DFT results

Q: What does r2SCAN give for orthorhombic Pd-Cu-Al compound PdCu5Al6 in Cmmm, orthorhombic?
A: The volume-normalised absorption cross-section of a small spherical particle in water over 400–700 nm is 9.7 μm²/μm³ and the volume-normalised absorption cross-section of a small spherical particle in water over 700–1350 nm is 3.4 μm²/μm³.

Task: estimate the r2SCAN result for Ir2GaAl3 in Pmc21.
Answer: volume-normalised absorption cross-section of a small spherical particle in water over 400–700 nm 11 μm²/μm³ and volume-normalised absorption cross-section of a small spherical particle in water over 700–1350 nm 5.8 μm²/μm³

Task: estimate the r2SCAN result for tetragonal Mg-Ni-In compound Mg8NiIn5 in I-4, tetragonal.
Answer: volume-normalised absorption cross-section of a small spherical particle in water over 400–700 nm 7.7 μm²/μm³ and volume-normalised absorption cross-section of a small spherical particle in water over 700–1350 nm 1.9 μm²/μm³

Task: estimate the r2SCAN result for DyRh2Si2 in I4/mmm.
Answer: volume-normalised absorption cross-section of a small spherical particle in water over 400–700 nm 22 μm²/μm³ and volume-normalised absorption cross-section of a small spherical particle in water over 700–1350 nm 4.8 μm²/μm³

Task: estimate the r2SCAN result for tetragonal LaW2Ge2C in P4/mmm, tetragonal.
Answer: volume-normalised absorption cross-section of a small spherical particle in water over 400–700 nm 12 μm²/μm³ and volume-normalised absorption cross-section of a small spherical particle in water over 700–1350 nm 5.2 μm²/μm³

Q: What does r2SCAN give for hexagonal Ta-Ru compound TaRu3 in P-6m2, hexagonal?
A: The volume-normalised absorption cross-section of a small spherical particle in water over 400–700 nm is 6.1 μm²/μm³ and the volume-normalised absorption cross-section of a small spherical particle in water over 700–1350 nm is 2.4 μm²/μm³.

Q: What does r2SCAN give for Sr2Mg5Ag4 in Immm?
A: The volume-normalised absorption cross-section of a small spherical particle in water over 400–700 nm is 26 μm²/μm³ and the volume-normalised absorption cross-section of a small spherical particle in water over 700–1350 nm is 2.7 μm²/μm³.

Task: estimate the r2SCAN result for tetragonal Ca-Hg compound Ca3Hg2 in P4/mbm, tetragonal.
Answer: volume-normalised absorption cross-section of a small spherical particle in water over 400–700 nm 52 μm²/μm³ and volume-normalised absorption cross-section of a small spherical particle in water over 700–1350 nm 4.7 μm²/μm³

Q: What does r2SCAN give for monoclinic Sc6Ge2P3Se in C2/m, monoclinic?
A: The volume-normalised absorption cross-section of a small spherical particle in water over 400–700 nm is 14 μm²/μm³ and the volume-normalised absorption cross-section of a small spherical particle in water over 700–1350 nm is 8.1 μm²/μm³.

Task: estimate the r2SCAN result for monoclinic calcium gallium silicide Ca4Ga2Si5 in P2/m, monoclinic.
Answer: volume-normalised absorption cross-section of a small spherical particle in water over 400–700 nm 14 μm²/μm³ and volume-normalised absorption cross-section of a small spherical particle in water over 700–1350 nm 8.3 μm²/μm³

Task: estimate the r2SCAN result for Ta2NiZn3 in P63/mmc.
Answer: volume-normalised absorption cross-section of a small spherical particle in water over 400–700 nm 16 μm²/μm³ and volume-normalised absorption cross-section of a small spherical particle in water over 700–1350 nm 4.8 μm²/μm³

Q: What does r2SCAN give for tetragonal strontium palladium arsenide SrPd2As2 in P4/nmm, tetragonal?
A: The volume-normalised absorption cross-section of a small spherical particle in water over 400–700 nm is 34 μm²/μm³ and the volume-normalised absorption cross-section of a small spherical particle in water over 700–1350 nm is 5.2 μm²/μm³.

Q: What does r2SCAN give for hexagonal magnesium palladium telluride Mg2Pd6Te in P-62m, hexagonal?
A: The volume-normalised absorption cross-section of a small spherical particle in water over 400–700 nm is 22 μm²/μm³ and the volume-normalised absorption cross-section of a small spherical particle in water over 700–1350 nm is 4.1 μm²/μm³.

Q: What does r2SCAN give for monoclinic palladium platinum germanide Pd3PtGe in C2/m, monoclinic?
A: The volume-normalised absorption cross-section of a small spherical particle in water over 400–700 nm is 18 μm²/μm³ and the volume-normalised absorption cross-section of a small spherical particle in water over 700–1350 nm is 4.4 μm²/μm³.

Task: estimate the r2SCAN result for cubic Rh-Cu-In compound Rh2CuIn in Fm-3m, cubic.
Answer: volume-normalised absorption cross-section of a small spherical particle in water over 400–700 nm 18 μm²/μm³ and volume-normalised absorption cross-section of a small spherical particle in water over 700–1350 nm 6.8 μm²/μm³

Q: What does r2SCAN give for orthorhombic palladium scandium sulfide PdSc6S4 in Cmcm, orthorhombic?
A: The volume-normalised absorption cross-section of a small spherical particle in water over 400–700 nm is 31 μm²/μm³ and the volume-normalised absorption cross-section of a small spherical particle in water over 700–1350 nm is 6.7 μm²/μm³.

Task: estimate the r2SCAN result for FeNiPt2 in P4/mmm.
Answer: volume-normalised absorption cross-section of a small spherical particle in water over 400–700 nm 11 μm²/μm³ and volume-normalised absorption cross-section of a small spherical particle in water over 700–1350 nm 4.2 μm²/μm³

Task: estimate the r2SCAN result for cubic vanadium palladium germanide V6PdGe in Pm-3, cubic.
Answer: volume-normalised absorption cross-section of a small spherical particle in water over 400–700 nm 11 μm²/μm³ and volume-normalised absorption cross-section of a small spherical particle in water over 700–1350 nm 3.0 μm²/μm³

Q: What does r2SCAN give for Ti3InB in Pm-3m?
A: The volume-normalised absorption cross-section of a small spherical particle in water over 400–700 nm is 11 μm²/μm³ and the volume-normalised absorption cross-section of a small spherical particle in water over 700–1350 nm is 3.1 μm²/μm³.

Task: estimate the r2SCAN result for tetragonal Pd-Ga-Sn compound Pd9GaSn2 in P4/mmm, tetragonal.
Answer: volume-normalised absorption cross-section of a small spherical particle in water over 400–700 nm 13 μm²/μm³ and volume-normalised absorption cross-section of a small spherical particle in water over 700–1350 nm 2.7 μm²/μm³

Q: What does r2SCAN give for tetragonal lanthanum osmium boride LaOs4B4 in P42/n, tetragonal?
A: The volume-normalised absorption cross-section of a small spherical particle in water over 400–700 nm is 8.1 μm²/μm³ and the volume-normalised absorption cross-section of a small spherical particle in water over 700–1350 nm is 3.3 μm²/μm³.

Task: estimate the r2SCAN result for Sr2PdGa3Sn4 in P-4m2.
Answer: volume-normalised absorption cross-section of a small spherical particle in water over 400–700 nm 14 μm²/μm³ and volume-normalised absorption cross-section of a small spherical particle in water over 700–1350 nm 4.8 μm²/μm³

Q: What does r2SCAN give for tetragonal strontium nickel palladium arsenide SrNiPdAs2 in I-4m2, tetragonal?
A: The volume-normalised absorption cross-section of a small spherical particle in water over 400–700 nm is 25 μm²/μm³ and the volume-normalised absorption cross-section of a small spherical particle in water over 700–1350 nm is 8.0 μm²/μm³.

Q: What does r²SCAN+rVV10 give for LaZr4Se8 in R-3m?
A: The volume-normalised absorption cross-section of a small spherical particle in water over 400–700 nm is 16 μm²/μm³ and the volume-normalised absorption cross-section of a small spherical particle in water over 700–1350 nm is 11 μm²/μm³.

Task: estimate the r2SCAN result for monoclinic Ca-Pd-Al compound Ca3PdAl3 in C2/m, monoclinic.
Answer: volume-normalised absorption cross-section of a small spherical particle in water over 400–700 nm 33 μm²/μm³ and volume-normalised absorption cross-section of a small spherical particle in water over 700–1350 nm 4.3 μm²/μm³

Q: What does r2SCAN give for orthorhombic Zr-Rh-Pd compound Zr2RhPd5 in Pbam, orthorhombic?
A: The volume-normalised absorption cross-section of a small spherical particle in water over 400–700 nm is 7.1 μm²/μm³ and the volume-normalised absorption cross-section of a small spherical particle in water over 700–1350 nm is 1.5 μm²/μm³.

Task: estimate the r2SCAN result for rhombohedral calcium palladium antimonide Ca3Pd8Sb in R3m, rhombohedral.
Answer: volume-normalised absorption cross-section of a small spherical particle in water over 400–700 nm 18 μm²/μm³ and volume-normalised absorption cross-section of a small spherical particle in water over 700–1350 nm 5.5 μm²/μm³

Q: What does r²SCAN+rVV10 give for rhombohedral Ni-Au-Bi compound NiAu2Bi4 in R-3m, rhombohedral?
A: The volume-normalised absorption cross-section of a small spherical particle in water over 400–700 nm is 12 μm²/μm³ and the volume-normalised absorption cross-section of a small spherical particle in water over 700–1350 nm is 3.0 μm²/μm³.

Q: What does r2SCAN give for orthorhombic V-Mn-Ga compound V2Mn3Ga in Cmmm, orthorhombic?
A: The volume-normalised absorption cross-section of a small spherical particle in water over 400–700 nm is 10 μm²/μm³ and the volume-normalised absorption cross-section of a small spherical particle in water over 700–1350 nm is 5.0 μm²/μm³.

Task: estimate the r2SCAN result for tetragonal Ba-Pt-Sn compound BaPtSn3 in I4mm, tetragonal.
Answer: volume-normalised absorption cross-section of a small spherical particle in water over 400–700 nm 15 μm²/μm³ and volume-normalised absorption cross-section of a small spherical particle in water over 700–1350 nm 5.5 μm²/μm³

Task: estimate the r2SCAN result for hexagonal Fe-Au compound FeAu5 in P-62m, hexagonal.
Answer: volume-normalised absorption cross-section of a small spherical particle in water over 400–700 nm 21 μm²/μm³ and volume-normalised absorption cross-section of a small spherical particle in water over 700–1350 nm 4.4 μm²/μm³

Q: What does r2SCAN give for monoclinic Ca2C2At in C2/c, monoclinic?
A: The volume-normalised absorption cross-section of a small spherical particle in water over 400–700 nm is 8.7 μm²/μm³ and the volume-normalised absorption cross-section of a small spherical particle in water over 700–1350 nm is 14 μm²/μm³.